| formula | symmetry | functional | mean K–neighbor distance (11 nearest neighbors) [angstrom] |
|---|---|---|---|
| CsK3H4O4 | P1 | DFT-PBEsol | 2.880 |